Simulation summary

| Formula | Symmetry | System | Theory | Remark | Result | measured |
|---|---|---|---|---|---|---|
| La4YSe5 | I4/mmm | (110) surface, 8.9 Å film | HSE06 | doubtful: it includes the strain energy of another functional's geometry | surface energy 0.46 J/m2 | - |
| Sr2Sn3O8 | C2/m | - | HSE06 | - | calculated band gap 4.10 eV | - |
| YFe3 | P63/mmc | - | r2SCAN | without LO-TO splitting | top optical phonon 284 cm-1 | - |
| Zr4Ni3Ir | Pmm2 | neutral point defect V_Ni, Ni-rich regime | LDA | - | defect formation energy 1.84 eV | - |
| Cu2AuTaTe4 | P-42m | - | DD-r2SCANH with spin-orbit coupling | - | calculated band gap 1.41 eV | - |
| FrAuBr4 | P21/c | - | r2SCAN+rVV10 | - | calculated least direct gap 1.69 eV; calculated band gap with spin-orbit coupling 1.49 eV; calculated least direct gap with spin-orbit coupling 1.55 eV | - |
| rock salt tin telluride(11-20) surface | - | film thickness 13.3 Å | r2SCAN | - | surface electron affinity 4.00 eV | SnTe (cubic, Fm-3m): surface electron affinity 4.5 eV (298 K) |
| La6Ge3N2 | I4/mmm | - | r2SCAN | - | electrons per atom (filled shells, La 5d) 1.7; band centre from the Fermi level (filled shells, La 5d) -2.02 eV; electrons per atom (filled shells, La 4f) 0.2; band centre from the Fermi level (filled shells, La 4f) -1.67 eV; electrons per atom (filled shells, Ge 4s) 1.4; band centre from the Fermi level (filled shells, Ge 4s) -7.45 eV | - |